formula; space group; theory; softest optical mode frequency at q = 0 (negative if unstable) [cm^-1]
EuPtSn2Si; I4mm, #107; DFT (r2SCAN); 66.20
YAgSe2; Pmm2, #25; DFT-PBEsol; 56.17